Na3Pa3UN8 (R-3m) by DFT-r2SCAN → electrons per atom (filled shells, U 5f) 2.6, band centre from the valence band top (filled shells, U 5f) -1.11 eV, electrons per atom (filled shells, N 2p) 3.8, band centre from the valence band top (filled shells, N 2p) -1.64 eV
AgSe3 (I4/mmm, #139) by DFT-r2SCAN → absorption of a small sphere in water (400 to 700 nm) 14 μm²/μm³, absorption of a small sphere in water (700 to 1350 nm) 0.74 μm²/μm³
hexagonal Nd2O3(0001) on a hexagonal MoS2(0001) substrate by r²SCAN+rVV10 with HSE06 band edges (remark: 4f levels left out) → valence offset (film less substrate) -1.65 eV, conduction offset (film less substrate) 2.17 eV
HfZr2Ti4N7 (R3m), O substituting for N (site 4 of 7), 14.3% O by DFT-HSE06 → density of states within about 0.4 eV of the Fermi level 0.326 states/eV per atom
trigonal SiTe2(0001) on 2H delafossite AgAlO2(11-20) by r²SCAN+rVV10 (remark: this method failed a lab check: work of separation) → work of separation 0.457 J/m²
Mg2In3TiS8 (R-3m, #166) by r²SCAN and HSE06 → static dielectric constant 11.9
K2CdPuS4 (P2/m, #10) by r²SCAN+rVV10 → other spins edge below the valence band top 0.38 eV, other spins edge above the conduction band bottom 1.32 eV
CaNi3Zn2 (P6/mmm, #191) by r²SCAN+rVV10 → density 6.69 g/cm³, energy above competing phases -5 meV/atom, cohesive energy 3.62 eV/atom, states at Fermi level 0.53 per eV per atom
Al2O3 (P1) by r²SCAN + SOC → valence spin splitting 0.00 meV, conduction spin splitting 0.00 meV
SrPdZn3 (Cmcm, #63) by DFT-r2SCAN → resistivity times mean free path along worst axis 21.0 ×10⁻¹⁶ Ω m²
SmBi3O6 (R3, #146) by full matrix elements in PBEsol, on HSE06's bands → electron mobility from full matrix elements 16 cm²/(V s)
hafnium (P63/mmc, #194) by DFT-r2SCAN → highest mode slope 1.2 cm-1/GPa, highest mode Gruneisen parameter 1.20, least Gruneisen parameter of modes from 50 cm-1 -0.2, bulk modulus 110 GPa [experiment: Hf (phase not stated): bulk modulus = 109 GPa (measurement temperature between 1 and 300 K)]